Simulation summary

Within DFT (r2SCAN), TaFe2Ni9 [P4/mmm] is found to have a Ta 5d projected DOS at the Fermi level (states/eV per Ta atom) of 0.26, a Fe 3d projected DOS at the Fermi level (states/eV per Fe atom) of 0.23 and a Ni 3d projected DOS at the Fermi level (states/eV per Ni atom) of 0.50.
Within r2SCAN shifted to the HSE06 gap, Li3LaBi2S6 [C2/m] is found to have a long-wavelength refractive index of 2.76, an electronic contribution to the dielectric constant of 7.64, a n at 589 nm of 3.02, a birefringence in the long-wavelength limit of 0.131, an optical anisotropy Δn (589 nm) of 0.175 and an Abbe number of 8.5.
Within r2SCAN with HSE06 band edges, Pr replacing Nd (Pr_Nd) in NdBi2O4I [P4/mmm] (in the growth that favours it most) is found to have a defect formation enthalpy with the Fermi energy at midgap of -0.03 eV.
Within hybrid DFT (HSE06), Li2AuTaTe4 [P-42m] (temperature: 300) is found to have a κL along the highest-κL direction (BTE, HSE06, 300 K) of 4.03 W/mK, an orientation-averaged phonon thermal conductivity at 300 K excluding phonon-isotope scattering (BTE with the HSE06 hybrid functional) of 2.34 W/mK, a Γ_4ph/Γ_total of heat-carrying phonons (HSE06, 300 K) of 36 %, a HSE06 BTE mean free path Λ50 at 50% thermal conductivity accumulation at 300 K of 94.3 nm, an a-axis lattice thermal conductivity at 300 K (BTE, HSE06) of 1.48 W/mK and a κ_lat along the b axis at 300 K from the phonon Boltzmann equation in HSE06 of 1.48 W/mK.
Within Boltzmann equation in r2SCAN, BaCa2MgSi2O8 [P-3] is found to have a Wigner coherence term as a fraction of the total lattice thermal conductivity at 300 K (r2SCAN, Boltzmann transport) of 12.55 %, a max-to-min anisotropy ratio of the phonon thermal conductivity at 300 K from r²SCAN BTE calculations of 1.23, a lattice thermal conductivity along the least conductive direction at 300 K (r2SCAN) of 3.16 W/mK, a mean fractional phonon linewidth at T = 300 K from r²SCAN Boltzmann transport calculations of 2.15 % and a Tr(κL)/3 at 300 K from DFT (r2SCAN) and the Boltzmann transport equation of 3.40 W/mK.
Within DSH, Cd2ZnC10N4O8H14Cl4 [P-1] is found to have a theoretical lowest direct bandgap of 6.390 eV.
Within DFT (PBEsol), ordered Ba0.5Sr0.25Ca0.25CO3 [Pm] is found to have an average volume per atom of 13.7 Å³/atom.
Mg2Pd2In [R-3m] was studied in DFT (r2SCAN), where its Pd quadrupolar coupling magnitude equals 78.4 MHz, its position of the highest-frequency peak in the palladium NQR spectrum equals 23.5 MHz, its Vzz(In) equals 9.38 ×10²¹ V/m², its EFG asymmetry parameter η at the In site equals 0.00, its In quadrupolar coupling magnitude equals 175 MHz and its position of the highest-frequency peak in the indium NQR spectrum equals 29.2 MHz.
Within r2SCAN+U, Sr3ScCrO6 [R-3c] (at 600 K) is found to have a wavenumber below which modes carry 50% of the heat in a polycrystal with 100 nm grains of 103 1/cm and a wavenumber below which modes carry 90% of the heat in a polycrystal with 100 nm grains of 346 1/cm.
Within hybrid DFT (HSE06), KRhSe2 [P-3m1] is found to have a lowest q = 0 optical phonon frequency ν_opt (minus sign if imaginary) of 96.49 1/cm.
TlNaTeBr4Cl2 [C2] was studied in DFT (PBEsol), where its lowest q = 0 optical phonon frequency ν_opt (minus sign if imaginary) equals 10.60 1/cm, its average ε∞ equals 4.349 and its direction-averaged n(0) equals 2.085.
Within r2SCAN+SOC, NbV4Fe5 [P4/mmm] is found to have a Nb orbital moment for magnetization along the a axis of -0.006 μB.
Hg2SnSe4 [I-4] was studied in r2SCAN+rVV10, where its band center ε_4p − E_VBM of occupied Se states equals -2.35 eV.
ScZr4Cu [P4/mmm] was studied in DFT (r2SCAN), where its 3d orbital population per Sc atom (occupied states) equals 1.8, its occupied Sc 3d band centre relative to EF equals -1.07 eV, its 4d orbital population per Zr atom (occupied states) equals 3.2, its occupied Zr 4d band centre relative to EF equals -1.50 eV, its 3d orbital population per Cu atom (occupied states) equals 9.7 and its occupied Cu 3d band centre relative to EF equals -3.52 eV.
Within DFT (r2SCAN), ordered Ge0.625Sn0.375 [P-4m2] is found to have a density of 5.468 g/cm^3, a mean NN distance of 2.581 Å, a unit-cell parameter a of 4.245 Å, a c-axis lattice parameter of 12.12 Å and a mean bond length between the Sn site and its 4 nearest neighbours of 2.723 Å.
CoPdAg2In [P3m1] (+2.4% biaxial strain in the (0001) plane) was studied in r2SCAN+rVV10, where its net spin moment equals 0.42 Bohr magnetons per atom.
CuZn2Ga [P4/mmm] was studied in DFT (r2SCAN), where its density of states at the Fermi level equals 0.27 per eV per atom.
Within DFT (r2SCAN), ScHfGa2 [Amm2] is found to have an incompressibility of 107 GPa.
Within r2SCAN+rVV10, the NbC(001)/Ag(111) interface is found to have a work of separation of 1.62 J/m², a Wad (capped at 2γ_metal) of 1.62 J/m², a contact angle of 72 ° and an interfacial separation of 2.62 Å.
Within DFT (r2SCAN), BaV2Sb2 [P4/mbm] is found to have an average volume per atom of 26.5 Å³/atom.
Bi3WO7 [C2] was studied in r2SCAN+U, where its me* (2° from [100]) equals 1.1 mₑ, its electron mass parallel to the b-axis equals 4.2 mₑ and its effective electron mass at 2° to the ab-plane normal equals 7.3 mₑ.
Within r2SCAN+rVV10, La4CoSb2 [I4/mmm] is found to have a nearest-neighbour La–Co distance of 2.47 Å and a nearest-neighbour La–Sb distance of 3.29 Å.
Within DFT (r2SCAN), ZrFeCo(031) surface [Imma] is found to have a work function Φ of 3.81 eV.
Within DFT (r2SCAN), LaPdGa2Si(100) surface [Imm2] (6.3 Å film) is found to have a work function Φ of 3.94 eV.
Within DFT (r2SCAN), Hf4TiZn [P4/mmm] is found to have a net spin moment of 0.00 Bohr magnetons per atom.
Within r2SCAN+rVV10, Cu(O2)F3 [P2/m] is found to have a ratio of bulk modulus to shear modulus of 1.70, a speed of sound (longitudinal) of 4.42 km/s, a transverse sound velocity of 2.53 km/s, an average sound velocity of 2.82 km/s, a Debye temperature TD of 366 K and a minimum phonon thermal conductivity of 1.0 W/mK.
GaSiO3 [P-31m] was studied in DFT (r2SCAN), where its electronic contribution to the dielectric constant equals 3.30, its ionic part of the relative permittivity equals 4.45, its refr. index equals 1.82, its birefringence Δn equals 0.068, its electronic zero-frequency reflectivity R(0) equals 0.084 and its electronic polarisability equals 5.92 Å³ per formula unit.
Mg2GaSbN4 [Pmn2_1] was studied in hybrid DFT (HSE06), where its theoretical band gap equals 2.70 eV.
Nb2MoS6 [C2/m] was studied in r2SCAN+rVV10, where its reflectance at a wavelength of 450 nm equals 32 %, its reflectance at a wavelength of 550 nm equals 43 %, its reflectance at a wavelength of 633 nm equals 41 % and its reflectance at a wavelength of 650 nm equals 41 %.
CeMnCl6 [P2/c] was studied in hybrid DFT (HSE06), where its theoretical direct band gap equals 2.07 eV, its density equals 3.05 g/cm^3 and its energy above the convex hull of competing phases equals 114 meV per atom.
Within DFT (r2SCAN), Ba2Mg7 [R-3m] is found to have a shear modulus of elasticity of 15.1 GPa, a modulus of elasticity of 38.0 GPa, a Poisson's ratio σ of 0.26, a density of 2.65 g/cm^3, a bulk modulus (K) of 26.2 GPa and a universal anisotropy factor AU of 0.12.
Within revTPSS, ordered In0.75Ga0.25Te [Pmmm] (remark: doubtful: it includes the strain energy of another functional's geometry) is found to have a ΔHf of -0.25 eV/atom.